r2SCAN + SOC run on C3H6KNO5 (space group P21/c) finished: valence spin splitting = 0.00 meV, valence spin splitting coefficient α = 0.00 eV Å, conduction spin splitting = 0.00 meV, conduction spin splitting coefficient α = 0.00 eV Å